Calculated properties

crystal  space group  system  functional  remark  result  experiment
YMg9Au3  C2/m, #12  -  r2SCAN  metallic, and in good metals electrons carry most of the heat  bulk over shear modulus 2.14; longitudinal sound speed 4.26 km/s; transverse sound speed 2.28 km/s; mean sound speed 2.55 km/s; Debye temperature 277 K; minimum lattice thermal conductivity 0.65 W/(m K)  -
Sr3SnN  Pm-3m, #221  -  r2SCAN+rVV10  -  permittivity at 633 nm (ε1) 4.3; permittivity at 633 nm (ε2) 1.3  -
YTe on SiGe(110)  -  -  r2SCAN  -  interface energy 0.36 J/m²  -
AgBi2F11  Ibam, #72  -  r2SCAN  -  mean Bader charge (Ag) 1.16 e; mean Bader charge (Bi) 2.94 e; mean Bader charge (F) -0.64 e  -
Ag2Cu3O6  P-1  double counting: following, bands: r2scan, kelvin: 600  r2SCAN+DMFT at 600 K  -  magnetic ions' share of the states at the poorer edge of the gap by DMFT, taken as 0 if there is no gap or a wide band sets it 0.00 %  -
La2SnTe  R-3m, #166  -  r2SCAN+rVV10  -  shear modulus 27.8 GPa; Young's modulus 70.5 GPa; Poisson ratio 0.27; density 6.21 g/cm³; hydrostatic bulk modulus 51.1 GPa; universal anisotropy index 2.0  -
a-SiLaON (23.8 at.% Si, 12.2 at.% La, 60.1 at.% O and 3.8 at.% N)  -  -  r2SCAN  a learned potential made the glass  calculated gap with tail states 3.841 eV  -
HfZrCu  P4/mmm, #123  -  r2SCAN  -  electrons per atom (filled shells, Hf 5d) 3.1; band centre from the Fermi level (filled shells, Hf 5d) -1.85 eV; electrons per atom (filled shells, Zr 4d) 3.2; band centre from the Fermi level (filled shells, Zr 4d) -1.74 eV; electrons per atom (filled shells, Cu 3d) 9.7; band centre from the Fermi level (filled shells, Cu 3d) -3.52 eV  -
Cu6AuSi  Amm2, #38  -  r2SCAN  -  states at Fermi level with spin-orbit coupling 0.27 per eV per atom  -
La6Sb4O12Te3  Fd-3m, #227  -  r2SCAN + SOC  -  valence spin splitting 0.00 meV; valence spin splitting coefficient α 0.00 eV Å; conduction spin splitting 0.00 meV; conduction spin splitting coefficient α 0.00 eV Å  -
VWIr6  P-6m2  -  r2SCAN  -  states at the Fermi level 0.48 per eV per atom  -
Ca3SnF2  Cmcm  -  r2SCAN + SOC  The undoped crystal's own electrons and holes change the coefficient by 10 μV/K or more up to 10¹⁸ per cm³ at 900 K, and the second set's often at heavier doping and lower temperature too. Those values hang on the gap, and on giving electrons and holes the same relaxation time. r2SCAN usually makes a gap too narrow. HSE06 gives these bands a gap of 1.39 eV  undoped Seebeck coefficient with scattering by density of states (600 K) -681 μV/K; undoped Seebeck coefficient with scattering by density of states (900 K) -490 μV/K  -
Be3Al2Si6O18 beryl  -  -  BEEF-vdW  -  formation energy -2.83 eV/atom  formation enthalpy -9007 kJ/mol (beryl, 298 K)
Sr2RuGa  R3m, #160  -  r2SCAN  -  lowest optical phonon at the zone centre (negative if imaginary) 71.31 cm⁻¹  -
BiAlO3  P4mm, #99  -  mBEEF  -  volume 12.0 Å³/atom  -
BeSnAsP  I212121, #24  -  r2SCAN  -  largest Pockels coefficient 1.35 pm/V; largest n3r 48.3 pm/V; largest n3r over the permittivity along the field 3.88 pm/V  -
Tl2Ta2Si3O12  P213, #198  -  r2SCAN  -  shear modulus 63 GPa; Young's modulus 159 GPa  -
Mn3TeO6  R-3, #148  for T = 600 K  r2SCAN+U  -  frequency below which heat is carried in 100 nm grains (50%) 65 cm-1; frequency below which heat is carried in 100 nm grains (90%) 179 cm-1  -
Fe2ZnAl3  P4/mmm, #123  -  r2SCAN  -  mean Bader charge (Fe) -1.99 e; mean Bader charge (Zn) -0.79 e; mean Bader charge (Al) 1.59 e  -
MoCoZn2  P4mm, #99  -  r2SCAN  -  mean interband ε2 from 800 to 2500 nm 29  -
Ge2STe  R3m, #160  neutral sulfur vacancy, 28 atoms per supercell, pure elements as reference  PET-OMAD-S (machine-learned potential)  -  formation energy 2.00 eV  -
BaPd5Ge3  Cmcm, #63  -  isotropic Eliashberg theory in r2SCAN  -  superconducting temperature by isotropic Eliashberg theory in r2SCAN 0.2 K  -
Dy2FeGa8  P4/mmm, #123  -  r2SCAN  -  net moment without 4f moments 0.00 μB per formula unit  -
Si3Ge(112) [diamond structure (110)] deposited on yttrium oxide (110)  -  -  r2SCAN+rVV10  -  work of separation 1.93 J/m²; shortest distance across 1.68 Å; interface dipole 2.71 eV  -
Ta2Mo9  C2/m, #12  -  PET-OMat-S (machine-learned potential)  -  shear modulus (Hill average) 102.9 GPa; Young's modulus (Hill average) 270.2 GPa; Poisson's ratio (Hill average) 0.313; longitudinal speed of sound in a polycrystal 5.752 km/s; transverse speed of sound in a polycrystal 3.000 km/s; elastic Debye temperature 395.1 K  -
CuAu-ordered GaAlN2  -  -  r2SCAN  -  quadrupole coupling size (Al) 1.58 MHz; highest NQR line (Al) 0.474 MHz; field gradient Vzz (N) -1.81 ×10²¹ V/m²; field gradient's asymmetry (N) 0.80; quadrupole coupling size (N) 0.893 MHz; highest NQR line (N) 0.849 MHz  -
ZnPt5P  P4/mmm  -  r2SCAN+SOC  -  volume 15.0 Å³/atom  -
La4BiAs2Se  P2/m, #10  -  r2SCAN+rVV10  -  mean Bader charge (La) 1.62 e; mean Bader charge (Bi) -1.54 e; mean Bader charge (As) -1.76 e; mean Bader charge (Se) -1.42 e  -
Tl5I3Br2  C2/m, #12  -  r2SCAN+rVV10  -  mean Bader charge (Tl) 0.62 e; mean Bader charge (I) -0.59 e; mean Bader charge (Br) -0.67 e  -
K4V2O3(SO4)4  P-1, #2  -  r2SCAN  -  elastic constant (C45) 0.3 GPa; elastic constant (C46) 0.9 GPa; elastic constant (C56) 2.2 GPa  -
matlockite-type BaHCl  -  -  r2SCAN+rVV10  -  density 4.21 g/cm³; energy above competing phases -45 meV/atom; cohesive energy 3.87 eV/atom  density 4.08 g/cm³ (PbClF type, 298 K)
Au2S  Pn-3m, #224  electrons in the conduction band  HSE06 + SOC  -  highest power factor over relaxation time (300 K) 11 ×10¹⁰ W/(m K² s); highest power factor over relaxation time (600 K) 37 ×10¹⁰ W/(m K² s); highest power factor over relaxation time (900 K) 70 ×10¹⁰ W/(m K² s)  -